{"formula": "MgGa", "sg": "P4/mmm", "xc": "DFT (r2SCAN)", "E_above_hull [meV atom⁻¹]": 46, "cohesion energy [eV/atom]": 2.40, "DOS at EF [per eV per atom]": 0.31, "unenhanced Sommerfeld coefficient γ [mJ/(mol K²)]": 1.48, "density [g cm⁻³]": 4.24}
{"formula": "SrCu2Al", "sg": "R3m", "xc": "DFT (r2SCAN)", "E_above_hull [meV atom⁻¹]": 79, "cohesion energy [eV/atom]": 3.47, "DOS at EF [per eV per atom]": 0.43, "unenhanced Sommerfeld coefficient γ [mJ/(mol K²)]": 4.08, "density [g cm⁻³]": 4.65}